Calculated properties

At the r2SCAN with spin–orbit coupling level, electrons in Ba2Ca2P2O (I4/mmm) (remark: The undoped crystal's own electrons and holes change the coefficient by 10 μV/K or more up to 10¹⁸ per cm³ at 900 K, and the second set's often at heavier doping and lower temperature too. Those values hang on the gap, and on giving electrons and holes the same relaxation time. r2SCAN usually makes a gap too narrow. HSE06 gives these bands a gap of 1.09 eV) shows a thermoelectric power at 600 K and a carrier density of 1e+18 cm⁻³ of -455 μV K⁻¹, a thermoelectric power at 600 K and a carrier density of 1e+19 cm⁻³ of -263 μV K⁻¹ and a thermoelectric power at 600 K and a carrier density of 1e+20 cm⁻³ of -106 μV K⁻¹.
According to hybrid DFT (HSE06), Ar hopping between interstitial positions in 3C-silicon carbide (neutral charge state) (remark: r2SCAN's value in the smaller cell, where this and the later corrections are taken, differs from the larger cell's by 0.23 eV; this method missed its lab check) has a migration energy for three-dimensional diffusion of 1.72 eV.
According to hybrid DFT (HSE06), the O 1s core level of Sc4O (Cmce) has a core-electron binding energy (CEBE) measured from the Fermi level of 530.52 eV.
At the r2SCAN+rVV10 level, lead(100) on top of BaAu2O4(112) shows a shortest nearest-neighbor distance across the interface of 2.19 Å and a dipole-induced potential shift at the interface of -1.38 eV.